{"compound": "Ru3Zn", "space_group": "Pmmm", "method": "SevenNet-0 (machine-learned potential)", "lowest Γ-point phonon frequency excluding acoustic modes (imaginary reported as negative) [cm^-1]": 27.49}